Computed values

- Ta3AlC2 (space group P63/mmc), valence-band holes: r²SCAN + spin-orbit coupling (remark: The undoped crystal's own electrons and holes change the coefficient by 10 μV/K or more up to 10²⁰ per cm³ at 300 K, up to 10²¹ at 600 K and up to 10²¹ at 900 K, and the second set's often at heavier doping and lower temperature too. Those values, of which some even have their sign reversed, hang on the overlap, and on giving electrons and holes the same relaxation time. r2SCAN can close a real gap. HSE06 gives these bands no gap) Seebeck coefficient at 300 K (doping 1e+18 per cm³) -13 μV/K, Seebeck coefficient at 300 K (doping 1e+19 per cm³) -12 μV/K, Seebeck coefficient at 300 K (doping 1e+20 per cm³) 4 μV/K, Seebeck coefficient at 300 K (doping 1e+21 per cm³) 41 μV/K
- Ba3AlP3 (space group Cmce), negative charge carriers (e⁻): HSE06 + spin-orbit coupling Seebeck coefficient at 300 K (doping 1e+18 per cm³) -457 μV/K, Seebeck coefficient at 300 K (doping 1e+19 per cm³) -263 μV/K, Seebeck coefficient at 300 K (doping 1e+20 per cm³) -100 μV/K, Seebeck coefficient at 300 K (doping 1e+21 per cm³) -30 μV/K
- rhombohedral perovskite barium cerium oxide, negative charge carriers (e⁻): r²SCAN + spin-orbit coupling (remark: The electrons are so heavy that they may hop rather than move in bands, which the calculation assumes) Seebeck coefficient at 300 K (doping 1e+18 per cm³) -839 μV/K, Seebeck coefficient at 300 K (doping 1e+19 per cm³) -641 μV/K, Seebeck coefficient at 300 K (doping 1e+20 per cm³) -443 μV/K, Seebeck coefficient at 300 K (doping 1e+21 per cm³) -245 μV/K
- Sr2OI2 (space group Ibam), valence-band holes: r²SCAN + spin-orbit coupling Seebeck coefficient at 300 K (doping 1e+18 per cm³) 527 μV/K, Seebeck coefficient at 300 K (doping 1e+19 per cm³) 334 μV/K, Seebeck coefficient at 300 K (doping 1e+20 per cm³) 175 μV/K, Seebeck coefficient at 300 K (doping 1e+21 per cm³) 86 μV/K
- α-molybdic oxide, valence-band holes: r²SCAN + spin-orbit coupling Seebeck coefficient at 300 K (doping 1e+18 per cm³) 667 μV/K, Seebeck coefficient at 300 K (doping 1e+19 per cm³) 469 μV/K, Seebeck coefficient at 300 K (doping 1e+20 per cm³) 273 μV/K, Seebeck coefficient at 300 K (doping 1e+21 per cm³) 95 μV/K
- BaSn2IF5 (space group Pmma), valence-band holes: HSE06 + spin-orbit coupling Seebeck coefficient at 300 K (doping 1e+18 per cm³) 521 μV/K, Seebeck coefficient at 300 K (doping 1e+19 per cm³) 323 μV/K, Seebeck coefficient at 300 K (doping 1e+20 per cm³) 131 μV/K
- Dion–Jacobson layered perovskite CsLaNb2O7, valence-band holes: r²SCAN + spin-orbit coupling Seebeck coefficient at 300 K (doping 1e+18 per cm³) 697 μV/K, Seebeck coefficient at 300 K (doping 1e+19 per cm³) 498 μV/K, Seebeck coefficient at 300 K (doping 1e+20 per cm³) 301 μV/K, Seebeck coefficient at 300 K (doping 1e+21 per cm³) 118 μV/K
- two-layer pseudowollastonite (CaSiO3) (space group C2/c), electrons: HSE06 + spin-orbit coupling Seebeck coefficient at 300 K (doping 1e+18 per cm³) -397 μV/K, Seebeck coefficient at 300 K (doping 1e+19 per cm³) -207 μV/K, Seebeck coefficient at 300 K (doping 1e+20 per cm³) -65 μV/K
- zinc tin diphosphide (ZnSnP2) (space group P-4m2), negative charge carriers (e⁻): HSE06 + spin-orbit coupling Seebeck coefficient at 300 K (doping 1e+18 per cm³) -352 μV/K, Seebeck coefficient at 300 K (doping 1e+19 per cm³) -172 μV/K, Seebeck coefficient at 300 K (doping 1e+20 per cm³) -55 μV/K
- RbLiZn2O3 (space group P42/mnm), valence-band holes: r²SCAN + spin-orbit coupling Seebeck coefficient at 300 K (doping 1e+18 per cm³) 705 μV/K, Seebeck coefficient at 300 K (doping 1e+19 per cm³) 507 μV/K, Seebeck coefficient at 300 K (doping 1e+20 per cm³) 310 μV/K, Seebeck coefficient at 300 K (doping 1e+21 per cm³) 125 μV/K
- AlSnSe (space group R-3m), negative charge carriers (e⁻): HSE06 + spin-orbit coupling Seebeck coefficient at 300 K (doping 1e+21 per cm³) -37 μV/K
- CaNbVO6 (space group P-31c), valence-band holes: HSE06 + spin-orbit coupling Seebeck coefficient at 300 K (doping 1e+18 per cm³) 733 μV/K, Seebeck coefficient at 300 K (doping 1e+19 per cm³) 535 μV/K, Seebeck coefficient at 300 K (doping 1e+20 per cm³) 338 μV/K, Seebeck coefficient at 300 K (doping 1e+21 per cm³) 151 μV/K
- CuScZrS4 (space group Imma), valence-band holes: r²SCAN + spin-orbit coupling (remark: The undoped crystal's own electrons and holes change the coefficient by 10 μV/K or more up to 10¹⁹ per cm³ at 300 K, up to 10²⁰ at 600 K and up to 10²⁰ at 900 K, and the second set's often at heavier doping and lower temperature too. Those values, of which some even have their sign reversed, hang on the gap, and on giving electrons and holes the same relaxation time. r2SCAN usually makes a gap too narrow. HSE06 gives these bands a gap of 0.74 eV) Seebeck coefficient at 300 K (doping 1e+18 per cm³) 29 μV/K, Seebeck coefficient at 300 K (doping 1e+19 per cm³) 297 μV/K, Seebeck coefficient at 300 K (doping 1e+20 per cm³) 165 μV/K, Seebeck coefficient at 300 K (doping 1e+21 per cm³) 50 μV/K
- HoAgTe2 (space group P-421m), electrons: hybrid DFT (HSE06) Seebeck coefficient at 300 K (doping 1e+18 per cm³) -484 μV/K, Seebeck coefficient at 300 K (doping 1e+19 per cm³) -293 μV/K, Seebeck coefficient at 300 K (doping 1e+20 per cm³) -137 μV/K, Seebeck coefficient at 300 K (doping 1e+21 per cm³) -48 μV/K
- Sr2(CN2)Cl2 (space group C2/m), holes: r²SCAN + spin-orbit coupling Seebeck coefficient at 300 K (doping 1e+18 per cm³) 752 μV/K, Seebeck coefficient at 300 K (doping 1e+19 per cm³) 554 μV/K, Seebeck coefficient at 300 K (doping 1e+20 per cm³) 358 μV/K, Seebeck coefficient at 300 K (doping 1e+21 per cm³) 184 μV/K
- Zr2FePtSb2 (space group I-42d), valence-band holes: r²SCAN + spin-orbit coupling (remark: The undoped crystal's own electrons and holes change the coefficient by 10 μV/K or more up to 10¹⁸ per cm³ at 900 K, and the second set's often at heavier doping and lower temperature too. Those values hang on the gap, and on giving electrons and holes the same relaxation time. HSE06 gives these bands a gap of 1.54 eV) Seebeck coefficient at 300 K (doping 1e+18 per cm³) 685 μV/K, Seebeck coefficient at 300 K (doping 1e+19 per cm³) 487 μV/K, Seebeck coefficient at 300 K (doping 1e+20 per cm³) 295 μV/K, Seebeck coefficient at 300 K (doping 1e+21 per cm³) 127 μV/K